Computed values

Formula, Space group, Functional, Result
ScZr2Rh2PtIn3, Amm2, DFT-LDA, M_tot 0.00 μB per formula unit
tungsten(VI) oxide, P21/c, r2SCANh, net moment per formula unit 0.00 μB